{"formula": "Ti2Pd2Zn3", "sg": "C2/m", "xc": "r2SCAN", "imaginary part of the interband dielectric function at 3 eV": 11, "imaginary part of the interband dielectric function at 5 eV": 12}
{"formula": "Al4AsS3", "sg": "I4/mmm", "xc": "optB86b-vdW", "D(E) averaged from about 0.4 eV below to about 0.4 eV above EF [states/eV per atom]": 0.316}
{"formula": "Mg4CdS5", "sg": "I-4m2", "case": "nitrogen substituting for sulfur, Wyckoff position 4f (0, 0.5, 0.65)", "xc": "HSE06", "(3+/2+) level relative to the valence band maximum [eV]": 0.29, "(3+/2+) level's depth below the conduction band minimum [eV]": 3.45, "(2+/+) level relative to the valence band maximum [eV]": 0.52, "(2+/+) level's depth below the conduction band minimum [eV]": 3.22, "(+/0) level relative to the valence band maximum [eV]": 0.76, "(+/0) level's depth below the conduction band minimum [eV]": 2.98}
{"formula": "TaV2 on GaP(110)", "xc": "r2SCAN with HSE06 band edges", "remark": "this method failed its lab check", "n-type Schottky barrier [eV]": 1.09, "p-type Schottky barrier [eV]": 1.15}
{"formula": "(100)-oriented Bi2Ti4O11 surface", "sg": "C2/c", "xc": "band alignment in G0W0 (on r2SCAN's bands)", "surface ionization energy (G0W0) [eV]": 7.15, "surface one-shot GW electron affinity at the most stable facet [eV]": 3.33}
{"formula": "FrReO4", "sg": "I41/a", "xc": "r2SCAN", "Vzz at the Fr nucleus [×10²¹ V/m²]": -6.96, "asymmetry parameter η of the Fr EFG tensor": 0.00, "Vzz at the Re nucleus [×10²¹ V/m²]": 1.64, "asymmetry parameter η of the Re EFG tensor": 0.00, "Re quadrupolar coupling magnitude [MHz]": 77.0, "highest NQR transition frequency for Re [MHz]": 23.1}
{"formula": "BiZn2IrO8", "sg": "Cmmm", "xc": "r2SCAN", "mean atoms-in-molecules (AIM) basin volume for Bi [Å³]": 13.3, "mean atoms-in-molecules (AIM) basin volume for Zn [Å³]": 8.6, "mean atoms-in-molecules (AIM) basin volume for Ir [Å³]": 10.2, "mean atoms-in-molecules (AIM) basin volume for O [Å³]": 12.2}
{"formula": "MgScNO", "sg": "P4/mmm", "case": "under an applied pressure of 6 GPa", "xc": "PBEsol on HSE06 bands with spin–orbit coupling", "remark": "doubtful: the result may have an error that comes from the set-up or the analysis", "isotropic average of the electron mobility at T = 300 K [cm² V⁻¹ s⁻¹]": 669.3, "μe in the basal plane at 300 K [cm² V⁻¹ s⁻¹]": 973.7, "electron mobility parallel to c at 300 K [cm² V⁻¹ s⁻¹]": 60.48}
{"formula": "ZnIn2TiO6", "sg": "R3", "case": "-4.5% [0001] uniaxial strain, lateral dimensions fixed", "xc": "r2SCAN", "static dielectric constant ε0": 18.1}
{"formula": "(010)-oriented AgHgAsS3 surface", "sg": "Cc", "case": "S termination above Hg, from the bulk band edges", "xc": "HSE06", "E_vac − E_CBM [eV]": 4.42}
{"formula": "CdSiAsP", "sg": "I212121", "xc": "SOGGA", "theoretical minimum direct band gap [eV]": 1.073}
{"formula": "Li3Sc2VO6", "sg": "P-1", "xc": "r2SCAN+U", "hull distance [meV atom⁻¹]": 39, "theoretical density [g cm⁻³]": 3.65}